Calculated properties

## SrCa2B18 in P4/mmm, #123
r2SCAN meta-GGA results
orbital-resolved DOS at E_F for Sr 4d (eV⁻¹ per Sr atom): 0.022
orbital-resolved DOS at E_F for Ca 3d (eV⁻¹ per Ca atom): 0.021
orbital-resolved DOS at E_F for B 2p (eV⁻¹ per B atom): 0.011

## KZrSe2F in P2_1/m, #11
r2SCAN+rVV10 shifted to the HSE06 gap results
refractive index extrapolated to infinite wavelength: 2.39
high-frequency dielectric constant: 5.72
refractive index at a wavelength of 589 nm: 2.89
birefringence Δn at long wavelengths: 0.636
refractive-index anisotropy at 589 nm: 1.457
photon energy at which the direct absorption coefficient reaches 1 μm⁻¹: 2.19 eV

## FeScTaO5 in P-1, #2
r2SCAN+U results
maximum local moment m_max: 3.49 μB
lowest energy among non-FM spin configurations, referenced to FM: -8 meV per magnetic atom

## MoP(10-11) (P-6m2) on an As2S3(010) (P2_1/c) substrate
r2SCAN+rVV10 with HSE06 band edges results
remark: this method failed a lab check: a barrier's change between two metals on one substrate
electron barrier height: 1.39 eV
hole barrier height: 1.32 eV

## Bi2MnTiO6 in Pm, #6
r2SCAN+U results
density of states effective mass for electrons: 0.44 mₑ
conduction band effective density of states N_c at room temperature: 7.4e+18 cm^-3
energy distance to the next-lowest conduction band with the same spin orientation: 0.83 eV
hole effective mass: 9.0 mₑ
density of states effective mass of holes: 9.1 mₑ
effective valence band density of states (300 K): 6.9e+20 cm^-3

## TmPdSn in Pnma, (101) surface
RPBE results
adsorption energy of atomic nitrogen at the GGA-RPBE level: -0.56 eV

## CsInO in Cmce, #64
r2SCAN+rVV10 results
principal EFG component V_zz at the Cs site: 7.16 ×10²¹ V/m²
cesium electric field gradient (EFG) asymmetry parameter: 0.78
Cs quadrupolar coupling constant C_Q (absolute value): 0.594 MHz
highest-frequency Cs NQR line: 0.119 MHz
principal EFG component V_zz at the In site: -13.0 ×10²¹ V/m²
indium electric field gradient (EFG) asymmetry parameter: 0.55

## BaZn2O3(011) surface in Immm, #71
r2SCAN meta-GGA results
remark: may be polar
specific surface energy: 2.03 J/m2

## Ta5Nb4Ir in P4/mmm, #123
r2SCAN meta-GGA results
imaginary part of the interband dielectric function at 3 eV: 15
imaginary part of the interband dielectric function at 5 eV: 18

## ε-Bi2O3 in Pccn
r2SCAN meta-GGA results
bulk modulus divided by modulus of rigidity: 1.09
longitudinal speed of sound: 2.69 km/s
shear-wave speed c_s: 1.73 km/s
Debye sound velocity v_D: 1.90 km/s
Debye temperature θ_D: 215 K
lower limit of lattice thermal conductivity: 0.50 W/(m K)
measured: Bi2O3 (α, P21/c): Debye temperature 316 K

## CrFe4Pd in F-43m, #216
r2SCAN meta-GGA results
per-atom electron population of the occupied Cr(3d) states: 4.9
occupied Cr 3d band center relative to the Fermi level: -2.40 eV
per-atom electron population of the occupied Fe(3d) states: 6.7
occupied Fe 3d band center relative to the Fermi level: -2.70 eV
per-atom electron population of the occupied Pd(4d) states: 9.3
occupied Pd 4d band center relative to the Fermi level: -3.40 eV

## In2GaAlO6 in R-3, #148
DFT (PBEsol) results
mean atomic volume: 10.5 Å3/atom